DFT results

Q: What does r2SCAN give for Zn13Au (C2/m)?
A: The average volume per atom is 14.8 Å³ per atom.

Q: What does r2SCANh give for Ca12Bi7AlGe12O48 (R-3)?
A: The average volume per atom is 13.2 Å³ per atom.

Task: estimate the r2SCAN+rVV10 result for HgMnSr2O2Se2 (Cm).
Answer: average volume per atom 22.0 Å³ per atom

Q: What does vdW-DF3-opt2 give for ZnHg5Se2Te4 (P3m1)?
A: The average volume per atom is 32.6 Å³ per atom.

Task: estimate the HSE06 result for Au2RuAg (I-4m2).
Answer: average volume per atom 16.9 Å³ per atom

Q: What does PBEsol give for AlInCdO4 (Imma)?
A: The average volume per atom is 12.1 Å³ per atom.

Q: What does MS-PBEl give for SnCuAg (I4/mmm)?
A: The average volume per atom is 18.1 Å³ per atom.

Task: estimate the r2SCAN result for Ni12NbTi3 (P4/mmm).
Answer: average volume per atom 11.6 Å³ per atom